SrMg2Rh2 (#127), (100) surface plane, t_film = 3.9 Å by rMGGAC (remark: doubtful) => E_vac − E_F 3.11 eV
GdMgGaO4 (#62), temperature: 300 by Boltzmann equation in r²SCAN (remark: without scattering by spins) => average κ_L at 300 K (BTE, r2SCAN) 4.70 W m⁻¹ K⁻¹, smallest principal value of the lattice thermal conductivity tensor at 300 K calculated with the r²SCAN functional 3.25 W m⁻¹ K⁻¹, highest-to-lowest directional ratio of lattice thermal conductivity κ_l at 300 K obtained by solving the BTE with r2SCAN force constants 2.07
Zr2NiAs (P21/m) by r2SCAN => superconducting energy gap 0.017 meV, superconducting London penetration depth 78 nm, ξ 3000 nm, phonon-enhanced Sommerfeld coefficient 7.4 mJ/(K² mol of formula units), total DOS at the Fermi level (both spins) 0.58 per eV per atom, free-carrier plasma frequency 2.9 eV
YInTeS (#160) by r²SCAN+rVV10 and r²SCAN => strongest infrared line wavenumber 231 cm⁻¹, I_IR of the strongest band 1006 km/mol, IR intensity summed over all modes 1971 km/mol, ω_LO,max 283 cm⁻¹
Sc3Ni2Ga7 (#65) by r2SCAN => volume-specific absorption cross-section σ_abs/V of a small sphere in H₂O (400–700 nm) 16 μm²/μm³, volume-specific absorption cross-section σ_abs/V of a small sphere in H₂O (700–1350 nm) 5.0 μm²/μm³
ScPoI (Pmmn) by r²SCAN+rVV10 shifted to the HSE06 gap => refractive index n (λ → ∞) 2.90, ion-clamped dielectric constant 8.40, refractive index at a wavelength of 589 nm 3.60, long-wavelength birefringence 0.475, optical birefringence at 589 nm 1.056, E_onset (direct absorption, α = 1/μm) 1.56 eV
YRuZn2 (I4/mmm) by OFR2 (remark: doubtful: it includes the strain energy of another functional's geometry) => enthalpy of formation -0.27 eV atom⁻¹
Sc3Ga (#221) by HSE06 => D(E) averaged from about 0.2 eV below to about 0.2 eV above E_F 1.261 states/eV per atom, ⟨v_F⟩ 2.915 10⁵ m/s, Voigt–Reuss–Hill shear modulus 33.68 GPa, VRH-averaged elastic modulus E 86.48 GPa, single-crystal elastic constant C11 99.81 GPa, single-crystal elastic constant C12 50.05 GPa
Ga2Al2NP3 (#156), (11-20) surface plane, t_film = 3.7 Å by HSE12 => conduction band minimum below the vacuum level 3.12 eV
Eu2GeSe4 (#4) by r²SCAN+rVV10 => electron effective mass 1.00 m_e
bismuthinite (bismuth sulfide), Pb_Bi defect, 4c site at fractional coordinates (0.01, 0.25, 0.17), growth optimized for forming this defect by r²SCAN+rVV10 with HSE06 band edges (remark: further charges may be stable) => defect formation energy ΔH_D,q (q = +3, E_F = E_V) -0.96 eV, defect formation energy ΔH_D,q (q = +2, E_F = E_V) -0.52 eV, defect formation energy ΔH_D,q (q = +1, E_F = E_V) -0.16 eV, defect formation energy ΔH_D,q (q = 0, E_F = E_V) 1.17 eV, defect formation energy ΔH_D,q (q = -1, E_F = E_V) 1.28 eV
Ba2La4As3O2 (I4/mmm) by r²SCAN+rVV10 (remark: metallic, and in good metals electrons carry most of the heat) => K/μ 2.03, speed of sound (longitudinal) 4.14 km/s, v_t 2.26 km/s, mean sound velocity v_m 2.52 km/s, Debye temperature 249 K, amorphous limit of the lattice thermal conductivity 0.53 W m⁻¹ K⁻¹